Simulation summary

We ran r2SCAN meta-GGA on CuVS2 (P63mc) and found that its magnetic moment per formula unit is 0.00 μB.
When Cd4Mo (Im-3m) is calculated with DFT-LDA (remark: another spin order may be lower), the magnetic moment is 1.80 μB/formula unit.
We ran r2SCAN meta-GGA on SnNiCo (Cmcm) (remark: another spin order may be lower) and found that its magnetic moment per formula unit is 1.43 μB.
We ran r2SCAN meta-GGA on V3Ge2Sn (P3m1) (remark: doubtful; another spin order may be lower) and found that its net magnetisation is 1.80 μB per formula unit.
We ran r²SCAN+rVV10 on Pt3Co (R-3m) and found that its magnetic moment per formula unit is 3.1 μB.
When SnNiCdSe4 (I-4) is calculated with DFT-LDA (remark: not the ground state), the total spin moment is 1.85 μB/formula unit.
We ran r2SCAN meta-GGA on Ca2GaN (Cmcm) and found that its magnetic moment is 0.00 μB/formula unit.
We ran r2SCAN meta-GGA on V3Ge (P4/mmm) and found that its magnetic moment per formula unit is 0.00 μB.